Calculated properties

r²SCAN predicts that NaRhF6 (space group R-3) (-2.4% biaxial strain in the (0001) plane, other dimensions held) has a lowest zone-center optical phonon frequency (negative if imaginary) of -860.0 cm-1.

HSE predicts that Nb₂FePtSn₂ (space group I4̄2d) (+3% (100) biaxial strain) has a lowest zone-center optical phonon frequency (negative if imaginary) of 83.13 cm-1.

rev-vdW-DF2 gives MgAl2Se4 (space group R-3m) a lowest zone-center optical phonon frequency (negative if imaginary) of 39.68 cm-1, an average lattice thermal conductivity at 300 K of 9.137 W m-1 K-1, a lattice contribution to the thermal conductivity normal to the c axis at 300 K of 13.06 W m-1 K-1, a c-axis κ_lat at 300 K of 1.286 W m-1 K-1 and a κl,avg (300 K, no isotope scattering) of 9.674 W m-1 K-1.

GGA-PBEsol predicts that CGe2Si5 (space group I-42m) (+1.5% shear strain between [110] and [001]) has a lowest zone-center optical phonon frequency (negative if imaginary) of 136.1 cm-1.

HSE gives Ru2CoAl3 (space group P4/mmm) a lowest zone-center optical phonon frequency (negative if imaginary) of 129.7 cm-1.

r²SCAN+D3(BJ) gives CH₇F₅N₆O₂S (space group P1̄) a lowest zone-center optical phonon frequency (negative if imaginary) of 39.59 cm-1.

HSE gives WSnO₄ (space group Pnna) (+1% (001) biaxial strain) a lowest zone-center optical phonon frequency (negative if imaginary) of -37.61 cm-1.

MACE-MPA-0 (machine-learned potential) gives BaPb₂MgO (space group P4/mmm) a lowest zone-center optical phonon frequency (negative if imaginary) of -234.4 cm-1.

GGA-PBEsol predicts that delta′-Ti2N (space group I41/amd) (-3% biaxial strain in the (100) plane) has a lowest zone-center optical phonon frequency (negative if imaginary) of 227.3 cm-1.

HSE06+D3(BJ) predicts that C₆Br₄O₆Ru₂ (space group C2/m) (under 1 GPa) has a lowest zone-center optical phonon frequency (negative if imaginary) of 34.66 cm-1.

PET-OMat-S (machine-learned potential) predicts that NbWIrO₉ (space group P3m1) has a lowest zone-center optical phonon frequency (negative if imaginary) of 117.6 cm-1.

r²SCAN predicts that SrCaZnAs₂ (space group Cmc2₁) (under biaxial strain of +1.6% in the (100) plane, other dimensions fixed) has a lowest zone-center optical phonon frequency (negative if imaginary) of 77.29 cm-1.

r²SCAN predicts that Gd3ScS (space group Pm-3m) has a lowest zone-center optical phonon frequency (negative if imaginary) of 56.94 cm-1.

HSE gives HfV2Al4 (space group I4/mmm) (on the lattice of HfV2Ga4) a lowest zone-center optical phonon frequency (negative if imaginary) of 109.5 cm-1.

PET-OMAD-S (machine-learned potential) predicts that In₃Ga₂Bi₅ (space group R3m) (fixed In₃Ga₂Sb₅ cell) has a lowest zone-center optical phonon frequency (negative if imaginary) of 12.20 cm-1.

PET-MAD-S 1.6 (machine-learned potential) gives MgRhZn (space group P6̄2m) a lowest zone-center optical phonon frequency (negative if imaginary) of 72.30 cm-1.